{"formula": "Zr6RhPt", "sg": "#148", "xc": "r2SCAN", "volume-normalised absorption cross-section of a small spherical particle in water over 400–700 nm [μm²/μm³]": 14, "volume-normalised absorption cross-section of a small spherical particle in water over 700–1350 nm [μm²/μm³]": 3.8}